## intermetallic VMo7 (space group P4/mmm), molybdenum-site tungsten (site 2 of 4), 1 in 28
MACE-MPA-0 (machine-learned potential) results
ΔE_sub: -0.03 eV

## Zr4BTe4 (space group C2/m)
r2SCAN results
real dielectric function ε1(633 nm): 12
Im(ε) at 633 nm: 13

## niobium ruthenium phosphide (NbRuP) (space group F-43m)
HSE06 results
lowest ω_opt(Γ) (< 0 if imaginary): 254.2 cm⁻¹

## Na2Mo2O7 (space group Cmce)
r2SCAN results
effective mass of holes in the a direction: 4.3 mₑ
b-axis hole mass mh,b: 13 mₑ
hole eff. mass (c direction): 23 mₑ

## ZrSi2 (zirconium disilicide) (space group Cmcm)
HSE06 results
enthalpy of formation: -0.71 eV atom⁻¹
experimental value: formation enthalpy -159.4 kJ/mol, or -0.5507 eV/atom (orthorhombic, 298 K)

## KRuTeO6 (space group P312)
r2SCAN results
cell volume per atom: 15.5 Å³ per atom

## intermetallic Ni3PdGa3Al (space group R3)
r2SCAN results
enthalpy of formation: -0.49 eV atom⁻¹

## K2PbTe3O12 (space group R-3m)
r2SCAN results
shortest Te–O distance: 1.88 Å
shortest Pb–O distance: 2.16 Å
shortest K–O distance: 2.98 Å

## BeO (11-20) (P63mc)/CuGaS2 (101) (I-42d) heterostructure
r²SCAN+rVV10 with HSE06 band edges results
valence band step from CuGaS2 to BeO: -3.18 eV
conduction band step from CuGaS2 to BeO: 4.23 eV

## intermetallic Rb2KAu3Bi2 (space group R-3m)
r²SCAN shifted to the HSE06 gap + SOC results
theoretical offset of the absorption onset above the band gap: 0.14 eV
photon energy at which the direct absorption coefficient reaches 10 μm⁻¹: 1.76 eV
direct absorption coefficient at 589 nm: 36 per μm
ideal PCE at 0.5 μm absorber thickness (direct transitions only): 28.2 %

## InOCl on ZrSeS
r²SCAN+rVV10 with HSE06 band edges results
remark: this method failed a lab check: barrier for holes
valence band step from InOCl to ZrSeS: 2.43 eV

## Ag2BeSiS4 (space group I-4), beryllium-site lithium
r²SCAN with HSE06 band edges results
acceptor level (0/-1) above Ev: 0.21 eV
acceptor level (0/-1) below Ec: 3.17 eV